PBEsol+DMFT predicts that Sr2CuNiGeSi (space group Pmm2, orthorhombic) has a γ_el of 8.742 mJ/(mol K²).